half-Heusler TiIrAs in F-43m, at 8 GPa / DD-r2SCANH / theoretical energy gap 1.60 eV